Calculated properties

According to hybrid DFT (HSE06), Eu$_2$BN$_2$Cl in R$\bar{3}$m, #166 has a computed E$_{gap}$ of 1.68 eV.
At the r2SCAN+rVV10 level, TaS$_2$(0001) on top of LaYO$_3$(100) shows a shortest nearest-neighbour distance across the interface of 1.61 Å and a dipole-induced potential shift at the interface of 2.09 eV.
According to hybrid DFT (HSE06), Y$_5$Te in P4/mmm, #123 has a computed E$_{gap}$ of 0.00 eV.
According to DFT (r2SCAN), SnAgPr in P6$_3$mc, #186 has a CIELAB lightness L* of 78, a CIE a* of 0.00, a CIELAB b* (+ yellow, − blue) of 7 and a CIELAB chroma of 7.
According to DFT (r2SCAN), Sn$_2$ZnSc$_2$ in P4/mbm, #127 has an unscreened free-carrier plasma energy ħω_p of 2.76 eV, a lowest principal unscreened plasma frequency of 2.42 eV, a lowest plasmon energy of 13.99 eV, a fraction of incident sunlight absorbed by an opaque specimen of 45 %, a daylight transmittance of a 10 nm film of 19 % and a spectral extent of optical hyperbolicity of 0.00 eV.
At the PET-OMat-S (machine-learned potential) level, the point defect Si$_{Al}$ (site 2 of 7) in Al$_4$Mo in P1, #1 (1 in every 24 substituted) shows a substitution energy of 0.11 eV.
According to r2SCAN+rVV10, SrTiO$_3$(100) on top of ZnTe(100) has an interface separation energy of 0.764 J/m^2, a shortest nearest-neighbour distance across the interface of 1.93 Å and a dipole-induced potential shift at the interface of -2.71 eV.
According to hybrid DFT (HSE06), Sc$_7$BCl$_{12}$ in R3, #146 has a computed E$_g$^dir of 0.98 eV.
At the DFT (r2SCAN) level, GaAg$_2$Sc$_3$ in P4/mmm, #123 shows an interband contribution to ε$_2$ at 0.5 eV of 68, an interband contribution to ε$_2$ at 0.75 eV of 32, an interband contribution to ε$_2$ at 1 eV of 22, an interband contribution to ε$_2$ at 1.25 eV of 22, an interband contribution to ε$_2$ at 1.5 eV of 19 and an interband contribution to ε$_2$ at 2 eV of 13.
According to PET-OMat-S (machine-learned potential), Mg2NiAg3 in R-3m has an atomic volume of 18.0 Å3/atom.
At the r2SCAN+rVV10 level, RuO$_2$(100) on top of As$_2$Se$_3$(010) (remark: this method failed a lab check: work of separation) shows an interface separation energy of 0.75 J/m^2.
According to DFT (r2SCAN), Sn$_2$OsNiNb$_2$ in I$\bar{4}$2d, #122 has a size of the Ni NMR quadrupolar coupling C$_Q$ of 2.90 MHz, a frequency of the uppermost Ni NQR line of 1.45 MHz, a V$_{zz}$(Sn) of 2.05 ×10²¹ V/m² and a tin electric field gradient (EFG) asymmetry parameter of 0.85.
At the r2SCAN+rVV10 level, C$_{12}$H$_{13}$Br$_2$OP in Cc, #9 shows a V$_{zz}$(P) of 2.45 ×10²¹ V/m², a phosphorus electric field gradient (EFG) asymmetry parameter of 1, a V$_{zz}$(O) of 8.06 ×10²¹ V/m², an oxygen electric field gradient (EFG) asymmetry parameter of 0.27, a size of the O NMR quadrupolar coupling C$_Q$ of 4.99 MHz and a frequency of the uppermost O NQR line of 1.48 MHz.
According to DFT (r2SCAN), TaMo3BeB3 in Amm2 has a V$_{zz}$(Ta) of -3.81 ×10²¹ V/m², a tantalum electric field gradient (EFG) asymmetry parameter of 0.62, a size of the Ta NMR quadrupolar coupling C$_Q$ of 292 MHz, a frequency of the uppermost Ta NQR line of 60.1 MHz, a V$_{zz}$(Be) of 0.08 ×10²¹ V/m² and a beryllium electric field gradient (EFG) asymmetry parameter of 0.87.
At the MACE-MPA-0 (machine-learned potential) level, La$_2$EuO$_4$I in P4/mmm, #123 shows a ΔE$_f$ of -3.10 eV/atom.
At the r2SCAN+rVV10 level, BiIn$_2$K$_2$Sb in C2/m, #12 (remark: only rough, in a semimetal) shows a second-highest principal plasma energy divided by the highest of 0.60.